Computed values

According to DFT-PBEsol, CdSnO3 (R3c) has a unit-cell volume (hexagonal axes) of 374.8 Å³ and a number of formula units Z of 6.
At the DFT-r2SCAN level, W3Nb2Ta (P4/mmm) shows a unit-cell volume of 100.8 Å³, a number of formula units Z of 1 and a volume per atom of 16.81 Å³.
According to r2SCAN+rVV10, CsZr12Si12Te7Se5I (Amm2) has a unit-cell volume (Z = 4) of 3388 Å³.
According to DFT-r2SCAN, W2TiTa2C5 (C2/m) has a unit-cell volume of 213.5 Å³ and a number of formula units Z of 2.
According to DFT-r2SCAN, Sc2Ta3Hg2C4 (P-3m1) has a unit-cell volume of 156.1 Å³ and a number of atoms in the cell of 11.
According to PET-OMat-S (machine-learned potential), Sn3In5Cu3Sb (Amm2) has a unit-cell volume (Z = 2) of 593.5 Å³ and a volume per atom of 24.73 Å³.
At the DFT-PBEsol level, B20 cobalt monogermanide (P213) shows a unit-cell volume of 95.79 Å³ and a number of formula units Z of 4.
At the SevenNet-0 (machine-learned potential) level, In6PAs5 (Cm) shows a unit-cell volume (24 atoms) of 695.6 Å³.
At the DFT-HSE06 level, HfTi2Pd4Sb4 (Ama2) shows a unit-cell volume of 938.4 Å³ and a number of formula units Z of 4.
According to DFT-r2SCAN, Y7ThN8 (Fm-3m) has a unit-cell volume (64 atoms) of 962.6 Å³.
At the MS0 level, GeTe (germanium telluride) (P63/mmc) shows a unit-cell volume (4 atoms) of 104.6 Å³ and a volume per atom of 26.15 Å³.
At the PET-OMAD-S (machine-learned potential) level, RuWN (P4/nmm) shows a unit-cell volume (6 atoms) of 68.31 Å³.
At the DFT-r2SCAN level, BiInO4 (P21/c) shows a unit-cell volume (Z = 2) of 160.8 Å³ and a volume per atom of 13.40 Å³.
At the DFT-r2SCAN level, MgCdPdF6 (P-31c) shows a unit-cell volume of 237.1 Å³ and a number of atoms in the cell of 18.
At the r2SCAN+rVV10 level, Lu2SeS2 (C2/c) shows a unit-cell volume of 489.2 Å³ and a number of atoms in the cell of 20.
At the r2SCAN+rVV10 level, NpCsBr6 (R-3m) shows a unit-cell volume (hexagonal axes) of 887.8 Å³, a number of atoms in the cell of 24 and a volume per atom of 36.99 Å³.